First-principles data

PtCu3Al4 [P4/mmm] by HSE06 -> volume of the conventional unit cell (Z = 1) 109.5 Å³, volume per atom 13.68 Å³
YCuS2 [R3m] by r2SCAN -> volume of the conventional unit cell (hexagonal axes, 12 atoms) 252.4 Å³